monoclinic CsHgF6 (space group C2/m); DFT (r2SCAN); volume per atom: 19.9 Å^3/atom
triclinic Y2SbO5 (space group P-1); r²SCAN+rVV10; volume per atom: 13.5 Å^3/atom
tetragonal Sc2Hf2O5Se2 (space group I4/mmm); r²SCAN+D3(BJ); volume per atom: 15.9 Å^3/atom
In2Ga3 (space group R-3m); DFT (r2SCAN); volume per atom: 21.5 Å^3/atom
monoclinic Ba3Ag2S4 (space group C2/m); r²SCAN+rVV10; volume per atom: 26.2 Å^3/atom
CdZn2SeTe2 (space group P2), +2.4% uniaxial strain along [010]; DFT (LDA); volume per atom: 24.8 Å^3/atom
cubic RuIr7 (space group Fm-3m); BEEF-vdW; volume per atom: 14.5 Å^3/atom
triclinic Cu2Au5Al2 (space group P1); DFT (r2SCAN); volume per atom: 15.6 Å^3/atom
MnCrAsO6 (space group P42nm); r²SCAN+U; volume per atom: 9.4 Å^3/atom
CaB2TeO6 (space group P1); DFT (r2SCAN); volume per atom: 12.3 Å^3/atom
rhombohedral LaSc2Ir9 (space group R-3m); DFT (r2SCAN); volume per atom: 17.1 Å^3/atom
monoclinic K2SnSbH (space group P2_1/m); r²SCAN+rVV10; volume per atom: 31.2 Å^3/atom